DFT results

Task: estimate the r2SCANh result for AlB4N3P2 [R3m, no. 160] (ε_biax = -3% in the (0001) plane, all other strains zero).
Answer: calculated band gap 0.61 eV